compound & space group & theory & result \\
\hline
Sc3Pt4Ge4 & Immm & r2SCAN meta-GGA & states at Fermi level with spin-orbit coupling 0.33 per eV per atom \\
Ti2AuB2 & Cmmm & r2SCAN meta-GGA & states at Fermi level with spin-orbit coupling 0.35 per eV per atom \\
InSn$_2$GeTe$_4$ & P2/m & r²SCAN+rVV10 & states at Fermi level with spin-orbit coupling 0.37 per eV per atom \\
CaAcRhZn & Amm2 & r2SCAN meta-GGA & states at Fermi level with spin-orbit coupling 0.57 per eV per atom \\
YSc$_3$Hf & P$\bar{1}$ & r2SCAN meta-GGA & states at Fermi level with spin-orbit coupling 0.98 per eV per atom; cohesive energy with spin-orbit coupling 4.36 eV/atom \\
Hf$_6$ZnIn$_2$ & P$\bar{6}$2m & r2SCAN meta-GGA & states at Fermi level with spin-orbit coupling 0.76 per eV per atom \\
La$_3$SiTe$_2$ & Immm & r²SCAN+rVV10 & states at Fermi level with spin-orbit coupling 0.37 per eV per atom \\
La$_2$CuTe$_4$ & P2$_1$/m & r²SCAN+rVV10 & states at Fermi level with spin-orbit coupling 0.12 per eV per atom \\
FePd$_3$Pt$_4$ & C2/m & r2SCAN meta-GGA & states at Fermi level with spin-orbit coupling 0.91 per eV per atom \\
MgMnSn4 & I4/mcm & r2SCAN meta-GGA & states at Fermi level with spin-orbit coupling 0.45 per eV per atom \\
NiGaTe & R-3m & r²SCAN+rVV10 & states at Fermi level with spin-orbit coupling 0.36 per eV per atom \\
Ba$_2$Au$_3$ZnBi$_4$ & P$\bar{4}$m2 & r²SCAN+rVV10 & states at Fermi level with spin-orbit coupling 0.27 per eV per atom \\
YCu2Au4Al & R-3m & r2SCAN meta-GGA & states at Fermi level with spin-orbit coupling 0.36 per eV per atom \\
TaW$_2$MnB$_4$ & Pmm2 & r2SCAN meta-GGA & states at Fermi level with spin-orbit coupling 0.29 per eV per atom; cohesive energy with spin-orbit coupling 6.85 eV/atom \\
Ir2B & Fdd2 & r2SCAN meta-GGA & states at Fermi level with spin-orbit coupling 0.80 per eV per atom; cohesive energy with spin-orbit coupling 6.42 eV/atom \\
HfPd$_4$Au$_2$ & P1 & r2SCAN meta-GGA & states at Fermi level with spin-orbit coupling 0.30 per eV per atom \\
Fe$_2$PdAu & P4/mmm & r2SCAN meta-GGA & states at Fermi level with spin-orbit coupling 0.58 per eV per atom \\
SrNiUS$_4$ & P2$_1$/m & r2SCAN meta-GGA & states at Fermi level with spin-orbit coupling 0.54 per eV per atom \\
YRhPt$_2$Ge$_2$ & P$\bar{3}$m1 & r2SCAN meta-GGA & states at Fermi level with spin-orbit coupling 0.41 per eV per atom \\
Sc$_6$As$_2$TeS$_3$ & C2/m & r2SCAN meta-GGA & states at Fermi level with spin-orbit coupling 0.39 per eV per atom \\
ThPa$_3$O$_8$ & R$\bar{3}$m & r2SCAN meta-GGA & states at Fermi level with spin-orbit coupling 0.77 per eV per atom \\
PuSe & R-3m & r2SCAN meta-GGA & states at Fermi level with spin-orbit coupling 0.61 per eV per atom \\
W$_4$Cr$_9$ & R$\bar{3}$m & r2SCAN meta-GGA & states at Fermi level with spin-orbit coupling 0.61 per eV per atom; cohesive energy with spin-orbit coupling 4.50 eV/atom \\
AgScTe$_3$ & P2$_1$/m & r²SCAN+rVV10 & states at Fermi level with spin-orbit coupling 0.08 per eV per atom \\